DFT results

| crystal | symmetry | case | theory | result |
|---|---|---|---|---|
| SrNi2Si | R-3m | - | PBEsol+DMFT | γ 6.600 mJ/(mol K²) |
| InCrO2 | R-3m | - | r2SCAN+U | energy above hull (E_hull) 23 meV/atom; density of states at the Fermi energy 0.014 per eV per atom; Sommerfeld parameter γ from the bare DOS at E_F 0.12 mJ/(mol K²); volumetric mass density 6.53 g/cm3 |
| Mg2SeS | P-4m2 | - | r2SCAN, harmonic | r2SCAN first phonon gap ω_top/ω_bottom (no gap = 1) 1.16; zero-point energy (r2SCAN) 40.8 meV/atom; r2SCAN vibrational entropy at 298 K 114.4 J/(mol K) |
| La3P2 | P-3m1 | - | r2SCAN+rVV10 | energy above hull (E_hull) 47 meV/atom; cohesive energy E_c 5.37 eV/atom; density of states at the Fermi energy 0.49 per eV per atom; Sommerfeld parameter γ from the bare DOS at E_F 5.80 mJ/(mol K²); volumetric mass density 5.00 g/cm3 |
| Zr5Ge2Te2 | Cmce | - | r²SCAN | energy above hull (E_hull) 31 meV/atom; cohesive energy E_c 5.46 eV/atom; density of states at the Fermi energy 0.39 per eV per atom; Sommerfeld parameter γ from the bare DOS at E_F 8.28 mJ/(mol K²); volumetric mass density 7.38 g/cm3; formation energy per atom including spin-orbit coupling -0.925 eV/atom |
| PdS2 | Pnnm | +1.2% biaxial strain parallel to (100) | PBEsol+DMFT | γ 4.458 mJ/(mol K²) |
| Fe3Sn | P63/mmc | -0.5% uniaxial strain along [1-100] | PBEsol+DMFT | γ 142.08 mJ/(mol K²) |
| SrCdGa3 | I-4m2 | - | r²SCAN | energy above hull (E_hull) 13 meV/atom; cohesive energy E_c 2.71 eV/atom; density of states at the Fermi energy 0.23 per eV per atom; Sommerfeld parameter γ from the bare DOS at E_F 2.70 mJ/(mol K²); volumetric mass density 6.15 g/cm3 |